chromium tantalum sulfide (CrTaS$_{4}$) (P2/m, No. 10); r2SCAN+rVV10; Fermi-level DOS projected onto Cr 3d orbitals (per eV per Cr atom) 0.021; Fermi-level DOS projected onto Ta 5d orbitals (per eV per Ta atom) 0.058; Fermi-level DOS projected onto S 3p orbitals (per eV per S atom) 0.045